monoclinic Ba₂O(SeO₄) (P2₁/c) was studied in G₀W₀@r2SCAN, where its theoretical band gap by G0W0 equals 4.41 eV.

Within G₀W₀@r2SCAN, orthorhombic lutetium orthoaluminate (Pnma) is found to have a theoretical band gap by G0W0 of 8.75 eV.

Within G₀W₀@r2SCAN, rhombohedral Sr₆YGa(BO₃)₆ (R3̄) is found to have a theoretical band gap by G0W0 of 7.65 eV.